Calculated properties

Sr2Mg2P3 (C2/m), at 600 K
functional: r2SCAN meta-GGA
median free path (heat carriers): 20 nm
median speed (heat carriers): 3.1 km/s
median lifetime (heat carriers): 5.1 ps

Ca$_6$MnO$_8$ (Fm$\bar{3}$m), temp. 600 K
functional: r2SCAN+U
median free path (heat carriers): 19 nm
median speed (heat carriers): 4.3 km/s
median lifetime (heat carriers): 4.7 ps

HfZrTiPd$_4$As$_4$ (Pm), temp. 300 K
functional: r2SCAN meta-GGA
median free path (heat carriers): 51 nm
median speed (heat carriers): 2.3 km/s
median lifetime (heat carriers): 18 ps

Al2BiAs (I-42d), at 600 K
functional: r2SCAN+rVV10
median free path (heat carriers): 170 nm
median speed (heat carriers): 2.1 km/s
median lifetime (heat carriers): 69 ps

YAlO3 (R-3c), at 300 K
functional: r2SCAN meta-GGA
median free path (heat carriers): 2.0 nm
median speed (heat carriers): 3.3 km/s
median lifetime (heat carriers): 0.66 ps

Nd2NiMnO6 (P21/c), at 600 K
functional: r2SCAN+U
median free path (heat carriers): 31 nm
median speed (heat carriers): 3.0 km/s
median lifetime (heat carriers): 7.6 ps

In$_2$Ti$_2$O$_7$ (C2/m), temp. 300 K
functional: r2SCAN meta-GGA
median free path (heat carriers): 47 nm
median speed (heat carriers): 2.9 km/s
median lifetime (heat carriers): 13 ps

Sr$_5$CaTe$_6$ (C2/m), temp. 300 K
functional: r2SCAN+rVV10
median free path (heat carriers): 32 nm
median speed (heat carriers): 1.8 km/s
median lifetime (heat carriers): 17 ps